We ran GGA-PBEsol on Ruddlesden-Popper Sr2SnO4 [I4/mmm] and found that its volume of the conventional unit cell is 207.3 Å³ and its number of formula units Z is 2.
When AcCoNbO6 [C2] is calculated with r2SCAN+U, the volume of the conventional unit cell (Z = 2) is 243.9 Å³.